Computed values

Within r²SCAN with HSE06 band edges, the Al(Si) defect in Ag10Si3S11 in P-1, No. 2 (2i site at (0.19, 0.18, 0.06), under the growth conditions most favorable for the defect) is found to have a formation energy in the 0 charge state with the Fermi level at the valence band maximum of 1.01 eV and a formation energy in the -1 charge state with the Fermi level at the valence band maximum of 1.17 eV.
The F(O) defect in Sr3GeO5 in P4/ncc, No. 130 (growth environment most conducive to this defect, lattice site 4c (0.25, 0.25, 0.29)) was studied in r²SCAN with HSE06 band edges, where its formation energy in the +1 charge state with the Fermi level at the valence band maximum equals -2.90 eV and its formation energy in the -1 charge state with the Fermi level at the valence band maximum equals 5.49 eV.
Within r²SCAN+rVV10 with HSE06 band edges, the v(H) defect in C12H12Br2CdN2O2 in P-1, No. 2 (2i, frac. coords. 0.39 0.61 0.15, atomic μ fixed by the host's decomposition phases) is found to have a formation energy in the +1 charge state with the Fermi level at the valence band maximum of -0.43 eV, a formation energy in the 0 charge state with the Fermi level at the valence band maximum of 0.99 eV and a formation energy in the -1 charge state with the Fermi level at the valence band maximum of 4.86 eV.
Ag vacancy in AgCuAl2O4 in P-6m2 (in the growth that favours it most) was studied in r²SCAN with HSE06 band edges (remark: further charges may be stable), where its formation energy in the -1 charge state with the Fermi level at the valence band maximum equals 1.29 eV.
Within r²SCAN+rVV10 with HSE06 band edges, F on Te's site in Zn4TeSe3 in P-43m (in the growth that favours it most) is found to have a formation energy in the +1 charge state with the Fermi level at the valence band maximum of 0.23 eV, a formation energy in the 0 charge state with the Fermi level at the valence band maximum of 2.22 eV and a formation energy in the -1 charge state with the Fermi level at the valence band maximum of 3.44 eV.
Within r²SCAN+rVV10 with HSE06 band edges, the v(As) defect in K4ZnAs2 in R-3m, No. 166 (in the growth limit that most favours this defect) (remark: further charges may be stable) is found to have a formation energy in the +1 charge state with the Fermi level at the valence band maximum of -0.43 eV.
Interstitial N in α-SrCN2 in Pnma (in the growth that favours it most) was studied in r²SCAN with HSE06 band edges, where its formation energy in the +1 charge state with the Fermi level at the valence band maximum equals 2.26 eV, its formation energy in the 0 charge state with the Fermi level at the valence band maximum equals 4.23 eV, its formation energy in the -1 charge state with the Fermi level at the valence band maximum equals 6.89 eV, its formation energy in the -2 charge state with the Fermi level at the valence band maximum equals 10.24 eV and its formation energy in the -3 charge state with the Fermi level at the valence band maximum equals 14.70 eV.
The Hg(In) defect in CuHg2InS4 in Pmn2_1, No. 31 (in the growth limit that most favours this defect) was studied in r²SCAN with HSE06 band edges, where its formation energy in the +1 charge state with the Fermi level at the valence band maximum equals 1.23 eV, its formation energy in the 0 charge state with the Fermi level at the valence band maximum equals 0.90 eV and its formation energy in the -1 charge state with the Fermi level at the valence band maximum equals 0.93 eV.
The O(S) defect in CaZnOS in P6_3mc, No. 186 (in the growth limit that most favours this defect) was studied in r²SCAN with HSE06 band edges, where its formation energy in the -1 charge state with the Fermi level at the valence band maximum equals 4.61 eV and its formation energy in the -2 charge state with the Fermi level at the valence band maximum equals 7.90 eV.
Within r²SCAN with HSE06 band edges, the S(Ga) defect in defect chalcopyrite ZnGa2S4 (growth environment most conducive to this defect, lattice site 2c (0, 0.5, 0.25)) (remark: further charges may be stable) is found to have a formation energy in the -3 charge state with the Fermi level at the valence band maximum of 10.31 eV.
Within r²SCAN with HSE06 band edges, the Cu(Sn) defect in stannite-type Cu2CdSnSe4 (in the growth limit that most favours this defect) (remark: further charges may be stable) is found to have a formation energy in the -1 charge state with the Fermi level at the valence band maximum of 1.56 eV and a formation energy in the -2 charge state with the Fermi level at the valence band maximum of 2.47 eV.
The v(Ge) defect in MgCdGe2As4 in I-4, No. 82 (Wyckoff position 2d (0, 0.5, 0.75), growth conditions most favorable for the defect) was studied in r²SCAN+rVV10 with HSE06 band edges (remark: further charges may be stable), where its formation energy in the -4 charge state with the Fermi level at the valence band maximum equals 6.58 eV.
Within r²SCAN with HSE06 band edges, interstitial Mo in diamond cubic Si in Fd-3m (in the growth that favours it most) is found to have a formation energy in the +3 charge state with the Fermi level at the valence band maximum of 4.23 eV, a formation energy in the +2 charge state with the Fermi level at the valence band maximum of 3.30 eV, a formation energy in the +1 charge state with the Fermi level at the valence band maximum of 3.29 eV, a formation energy in the 0 charge state with the Fermi level at the valence band maximum of 3.71 eV, a formation energy in the -1 charge state with the Fermi level at the valence band maximum of 4.97 eV and a formation energy in the -2 charge state with the Fermi level at the valence band maximum of 6.70 eV.
Within r²SCAN+rVV10 with HSE06 band edges, interstitial Te in rock-salt PbTe in Fm-3m (in the growth that favours it most) (remark: further charges may be stable) is found to have a formation energy in the +2 charge state with the Fermi level at the valence band maximum of 1.75 eV, a formation energy in the +1 charge state with the Fermi level at the valence band maximum of 1.96 eV, a formation energy in the 0 charge state with the Fermi level at the valence band maximum of 2.13 eV and a formation energy in the -2 charge state with the Fermi level at the valence band maximum of 4.64 eV.
Within r²SCAN with HSE06 band edges, the v(Ge) defect in antifluorite Ca2Ge (in the growth limit that most favours this defect) (remark: further charges may be stable) is found to have a formation energy in the +4 charge state with the Fermi level at the valence band maximum of 0.27 eV, a formation energy in the +3 charge state with the Fermi level at the valence band maximum of -0.57 eV, a formation energy in the +2 charge state with the Fermi level at the valence band maximum of -0.70 eV, a formation energy in the +1 charge state with the Fermi level at the valence band maximum of 0.23 eV and a formation energy in the 0 charge state with the Fermi level at the valence band maximum of 1.24 eV.
Within r²SCAN+rVV10 with HSE06 band edges, N on S's site in 1T-TiS2 in P-3m1 (in the growth that favours it most) is found to have a formation energy in the 0 charge state with the Fermi level at the valence band maximum of 1.41 eV and a formation energy in the -1 charge state with the Fermi level at the valence band maximum of 1.41 eV.